DFT results

Formula & Symmetry & Case & Method & Computed VBM–CBM gap [eV] & experimental value \\
\hline
α-cristobalite SiO2 & P41212 & (001) surface, 7.0 Å film & DFT-HSE06 & 5.39 & bulk SiO2 (phase not stated): band gap 9.0 eV (indirect) \\